Calculated properties

DFT-PBEsol predicts that BaSrF2 (C2/m) has a conventional cell volume (8 atoms) of 219.6 Å³.
DFT-r2SCAN gives cubic Mo2NbW (F-43m) a cell volume V of 259.2 Å³, a number of atoms in the cell of 16 and a volume per atom of 16.20 Å³.
DFT-r2SCAN predicts that hexagonal InNZr2 (P63/mmc) has a conventional cell volume of 139.9 Å³ and a number of formula units Z of 2.
RPBE predicts that CuZnO2 (P3m1) has a cell volume V (Z = 1) of 50.25 Å³.